Calculated properties

Mn5Fe(PO4)6 (P1, #1) / r2SCAN+U / magnetization 0.027 T
NbMn3B2 (P6/mmm, #191) / r2SCAN / magnetization 1.00 T / DOS spin polarization at E_F -16 %
LiNpO2(PO4) (P-1, #2) / r2SCAN+U / magnetization 0.097 T
CsNiRhBr6 (P312, #149) / r2SCAN+U+rVV10 / magnetization 0.078 T